orthorhombic Hf2ZrNi3Al3 (Amm2, orthorhombic) by PET-OMat-S (machine-learned potential) -> volume of the unit cell 283.5 Å³, number of formula units Z 2
rhombohedral Ta2W3Mo2 (R-3m, rhombohedral) by DFT-HSE06 -> cell volume (hexagonal axes) 340.3 Å³, number of formula units Z 3
A15 V3Ge by GAM -> unit cell volume 106.4 Å³, number of formula units Z 2, volume per atom 13.30 Å³
tetragonal SrCr2As2 (I4/mmm, tetragonal) by DFT-PBE -> conventional cell volume (Z = 2) 203.0 Å³